{"compound": "Ag₂PbGeS₄", "space_group": "No. 31", "method": "r2SCAN", "total spin moment [μB per formula unit]": 0.00}
{"compound": "NaNpTiO5", "space_group": "C2/c", "method": "r2SCAN", "total magnetic moment [μB per formula unit]": 2.0}
{"compound": "Cr₂VAs₂I₂", "space_group": "No. 12", "method": "PBEsol", "remark": "another spin order may be lower", "magnetic moment [μB per formula unit]": 8.84}
{"compound": "magnesium chromium oxide MgCr₂O₄", "space_group": "No. 227", "method": "PBE", "remark": "not the ground state", "total spin moment per formula unit [μB]": 6.00}
{"compound": "lithium aluminum niobium oxide LiAl₂NbO₆", "space_group": "No. 146", "method": "r2SCANh", "net moment [μB per formula unit]": 0.00}
{"compound": "Hf3Se2", "space_group": "P-3m1", "method": "r2SCAN", "remark": "the magnetic order is undecided", "total spin moment [μB per formula unit]": 0.7}
{"compound": "Nb-Mn-Ru-Al compound NbMnRuAl", "space_group": "No. 216", "method": "r2SCAN", "remark": "other calculations of this phase find no net moment", "net magnetic moment [μB/formula unit]": 0.99}
{"compound": "manganese iron cobalt silicide Mn₃Fe₃Co₅Si₅", "space_group": "No. 160", "method": "PBEsol", "remark": "another spin order may be lower", "magnetic moment per formula unit [μB]": 14.00}